Calculated properties

crystal & symmetry & method & ΔEf [eV atom⁻¹] \\
\hline
Sr₂CuAgP₂ (strontium copper silver phosphide) & P6̄m2 & r2SCAN & -0.89 \\